Calculated properties

| Crystal | Space group | Theory | Result |
|---|---|---|---|
| CrIrCl6 | C2 | r²SCAN+U+rVV10 | electron mass (at 3° from [101]) 2.4 m_e; electron mass (along b) 10 m_e; electron mass (at 4° from [10−1]) 25 m_e |
| marcasite-type NiSe2 | Pnnm | DFT (r2SCAN) | electron mass (along b) 0.81 m_e; electron mass (along c) 1.2 m_e; electron mass (along a) 1.7 m_e |
| Cs3Pa2UAs6 | C2/m | r²SCAN+rVV10 | electron mass (along b) 11 m_e; electron mass (along a) 11 m_e |
| C5H9ClN6O2 | P2_1 | r²SCAN+rVV10 | electron mass (at 18° from [10−1]) 2.4 m_e; electron mass (along [101]) 14 m_e; electron mass (along b) 20 m_e |